DFT results

r²SCAN+U+rVV10 run on CuFeCl5 (#2) finished: hole eff. mass (27° from [111]) = 3.2 m_e, hole eff. mass (5° from [1−1−1]) = 6.6 m_e, hole eff. mass (4° from [1−11]) = 10 m_e
r²SCAN run on CaInSn4 (Cmmm) finished: cell volume per atom = 27.3 Å³/atom
r²SCAN run on Zr10Sn3Bi3 (#189), 119Sn nuclear gamma resonance (NGR) spectrum finished: Sn isomer shift δ (vs. CaSnO3 or SnO2) = 1.66 mm/s, Sn quadrupole splitting = -0.93 mm/s, main component V_zz of the EFG tensor at Sn = 10.2 ×10²¹ V/m², Sn-site field-gradient asymmetry parameter = 0.80
r²SCAN+rVV10 run on non-crystalline ZnInWOx (Zn:In:W = 69:24:7) (remark: a learned potential made the glass) finished: harmonic lattice specific heat C_V at 100 K = 0.205 kJ/(kg K), harmonic lattice specific heat C_V at 150 K = 0.287 kJ/(kg K), harmonic lattice specific heat C_V at 200 K = 0.349 kJ/(kg K), harmonic lattice specific heat C_V at 250 K = 0.393 kJ/(kg K), harmonic lattice specific heat C_V at 300 K = 0.425 kJ/(kg K), harmonic lattice specific heat C_V at 400 K = 0.464 kJ/(kg K)
r²SCAN run on Cs2Ni3S4 (#69), for T = 600 K finished: median group velocity v_g of the heat carriers in the direction of maximum thermal conductivity = 1.7 km/s, τ_median of heat carriers along the axis of largest κ = 2.5 ps
r²SCAN run on LaY6Ni3 (Cmc21) finished: minimum La–Ni interatomic distance = 2.56 angstrom, minimum Y–Ni interatomic distance = 2.65 angstrom
PBEsol+DMFT run on PdPt5 (#12), at 5 gigapascals finished: long-time d-shell moment in the paramagnet (maximum over sites) = 0.080 μ_B, maximum equal-time d-shell moment = 0.750 μ_B, mass enhancement m*/m = 1.021
r²SCAN+U run on Mg2CrTaO6 (#11) finished: calculated bandgap = 2.54 eV
r²SCAN+rVV10 run on C14H11Br2N (#4) finished: splitting of the top two valence bands = 0.00 eV
r²SCAN+rVV10 run on wolframite NiWO4, gold dopant on a nickel site, 1 out of 4 (remark: not the ground state) finished: ΔE_sub = 4.36 eV
r²SCAN + spin-orbit coupling run on SiAs4Se8 (#216) (remark: The undoped crystal's own electrons and holes change the coefficient by 10 μV/K or more up to 10¹⁸ per cm³ at 600 K and up to 10¹⁹ at 900 K, and the second set's often at heavier doping and lower temperature too. Those values, of which some even have their sign reversed, hang on the gap, and on giving electrons and holes the same relaxation time. r2SCAN usually makes a gap too narrow. HSE06 gives these bands a gap of 0.98 eV) finished: 600 K thermoelectric power (TEP) without doping = -241 μV K⁻¹, 900 K thermoelectric power (TEP) without doping = -165 μV K⁻¹
r²SCAN run on ScNi9Sb2 (#123) finished: main component V_zz of the EFG tensor at Sc = 1.06 ×10²¹ V/m², Sc-site field-gradient asymmetry parameter = 0.00, magnitude of C_Q(Sc) = 5.66 MHz, highest-frequency Sc NQR line = 1.21 MHz, main component V_zz of the EFG tensor at Sb = 1.42 ×10²¹ V/m², Sb-site field-gradient asymmetry parameter = 0.00
r²SCAN+rVV10 run on C5H15Cl2NPW (P-1) finished: 44 component of the elastic stiffness tensor in Voigt notation = 5.1 GPa, 55 component of the elastic stiffness tensor in Voigt notation = 4.3 GPa, 66 component of the elastic stiffness tensor in Voigt notation = 4.2 GPa, 14 component of the elastic stiffness tensor in Voigt notation = -0.3 GPa, 15 component of the elastic stiffness tensor in Voigt notation = 1.2 GPa, 16 component of the elastic stiffness tensor in Voigt notation = 1.4 GPa
r²SCAN run on CrB-type YGe (#63), biaxial ε_∥ = -1.6%, (001) plane (remark: without LO-TO splitting) finished: top zone-centre optical mode = 219 cm⁻¹
r²SCAN shifted to the HSE06 gap run on SrHgF6 (#166) finished: calculated E_onset − E_g = 0.05 eV, direct-transition absorption onset at α = 10 × 10⁴ cm⁻¹ = 2.36 eV, coefficient of direct absorption for 589 nm light = 0.00 per μm, ideal solar cell efficiency η (thickness L = 0.5 μm, direct absorption) = 15.0 %
r²SCAN+U run on NixMg1−xWO4 (x = 0.875) (#13), random-alloy phase finished: mean abs. μ_spin in Ni spheres = 1.71 μ_B
HSE12s+SOC run on Pt3Rh (Pm-3m), at 4 GPa finished: calculated bandgap = 0.00 eV
r²SCAN run on Ti2Mn3Ge (#166) finished: maximum atomic magnetic moment μ_max = 2.68 μ_B, magnetic polarization J = 0.14 T, abs(P(E_F)) = 10 %
HSE06 run on AgHgPS3 (#9) finished: calculated bandgap = 2.00 eV
vdW-DF2 run on CsKMg2P2 (P4mm) finished: E_form = -0.82 eV per atom
PBE0 run on Au2CdSiSe4 (I-42m) finished: calculated minimum direct band gap = 1.058 eV
HSE06 run on SmZrF7 (#14) (remark: 4f levels left out) finished: calculated smallest direct band-gap energy E_g,dir = 8.63 eV
PET-OMat-S (machine-learned potential) run on D022 HfAl3 finished: min. optical phonon freq. at Γ (imag. as negative) = 140.1 cm⁻¹
PBEsol run on Ti2NbNi (P4/mmm) finished: bulk elastic modulus = 155 GPa
r²SCAN run on Sc2GeSi (#11) finished: n(Si 3p) per atom summed over filled states = 3.1, DOS-weighted average of E − E_F over occupied Si 3p states = -3.16 eV
r²SCAN+D4 run on SbIF2 (#29) finished: density = 4.79 g/cc, energy relative to competing phases = 61 meV per atom
PBEsol run on Pb2CdS2Se (#164), at 1 gigapascals finished: cell volume per atom = 24.1 Å³/atom
r²SCAN run on AgBOF2 (#14) finished: ⟨V_Bader⟩(Ag) = 19.0 Å³, ⟨V_Bader⟩(B) = 1.1 Å³, ⟨V_Bader⟩(O) = 12.5 Å³, ⟨V_Bader⟩(F) = 12.9 Å³
r²SCAN run on MgNiIrZn (F-43m) finished: free-carrier plasma energy without interband screening = 5.83 eV, energy of the lowest plasmon mode = 15.86 eV, plasmonic figure of merit −ε′/ε″ at 633 nm = 0.44, total solar absorptance of an opaque surface = 36 %, T_lum (film thickness 10 nm) = 27 %, mean interband ε″ (800–2500 nm) = 32
r²SCAN+U run on CoF3 (#140) (remark: has imaginary modes; without LO-TO splitting) finished: top zone-centre optical mode = 654 cm⁻¹
r²SCAN run on CaNiIO6 (#149) finished: magnitude of C_Q(Ni) = 35.5 MHz, highest-frequency Ni NQR line = 20.0 MHz, main component V_zz of the EFG tensor at I = 3.69 ×10²¹ V/m², I-site field-gradient asymmetry parameter = 0.68, magnitude of C_Q(I) = 61.4 MHz, highest-frequency I NQR line = 17.1 MHz
r²SCAN + spin-orbit coupling run on Sb2SeS2 (#166) (remark: The undoped crystal's own electrons and holes change the coefficient by 10 μV/K or more up to 10¹⁸ per cm³ at 600 K and up to 10¹⁹ at 900 K, and the second set's often at heavier doping and lower temperature too. Those values, of which some even have their sign reversed, hang on the gap, and on giving electrons and holes the same relaxation time. r2SCAN usually makes a gap too narrow. HSE06 gives these bands a gap of 0.76 eV) finished: intrinsic conductivity per unit relaxation time (σ/τ) at T = 300 K = 6e-05 ×10¹⁸ per Ω m s, intrinsic conductivity per unit relaxation time (σ/τ) at T = 600 K = 0.042 ×10¹⁸ per Ω m s, intrinsic conductivity per unit relaxation time (σ/τ) at T = 900 K = 0.46 ×10¹⁸ per Ω m s